Simulation summary

Within r2SCAN+rVV10, BaBi in C2/m, #12 is found to have a formation energy relative to the convex hull of 59 meV per atom, an atomisation energy per atom of 3.43 eV/atom, a density of states at the Fermi level of 0.18 per eV per atom, a bare Sommerfeld coefficient of 0.84 mJ/(mol K²), a crystal density of 6.92 g/cc and a ΔH_f (incl. SOC) of -1.048 eV/atom.

HgSe in Pm-3n was studied in r2SCAN+rVV10, where its formation energy relative to the convex hull equals 151 meV per atom, its atomisation energy per atom equals 1.82 eV/atom, its density of states at the Fermi level equals 0.006 per eV per atom, its bare Sommerfeld coefficient equals 0.028 mJ/(mol K²), its crystal density equals 6.41 g/cc and its ΔH_f (incl. SOC) equals -0.111 eV/atom. When HgSe (F-43m) is measured, the cohesive energy is 344 kJ/mol, or 1.78 eV per atom (heats of formation) and the formation enthalpy is -59.5 kJ/mol (298 K). When HgSe (tiemannite, F-43m) is measured, the density is 8.266 g/cm³.

RhO2 in R-3m, #166 was studied in PBEsol+DMFT, where its γ equals 10.833 mJ/(mol K²).

Pt3Bi2Te2 in C2/m, #12 was studied in r2SCAN, where its formation energy relative to the convex hull equals 61 meV per atom, its atomisation energy per atom equals 4.02 eV/atom, its density of states at the Fermi level equals 0.51 per eV per atom, its bare Sommerfeld coefficient equals 8.40 mJ/(mol K²), its crystal density equals 12.29 g/cc and its ΔH_f (incl. SOC) equals -0.214 eV/atom.

Within PBEsol+DMFT, HfFeIrIn in F-43m, #216 is found to have a γ of 2.764 mJ/(mol K²).

Within PBEsol+DMFT, gamma-TiAl in P4/mmm, #123 is found to have a γ of 5.780 mJ/(mol K²).

Within PBEsol+DMFT, La2NiZn in Amm2 is found to have a γ of 10.196 mJ/(mol K²).

Cu2Ti3O8 in C2/m, #12 was studied in r2SCAN, where its 50 K vibrational entropy equals 14 J/(mol K), its 100 K vibrational entropy equals 55 J/(mol K), its 200 K vibrational entropy equals 151 J/(mol K), its 298 K vibrational entropy equals 239 J/(mol K), its 600 K vibrational entropy equals 433 J/(mol K) and its 1000 K vibrational entropy equals 590 J/(mol K).